DFT results

Calculations on orthorhombic Ta6Fe5Ni (Immm) with r2SCAN yield an electronic density of states N(EF) with SO coupling of 0.66 per eV per atom and an atomisation energy per atom including spin-orbit effects of 6.11 eV per atom.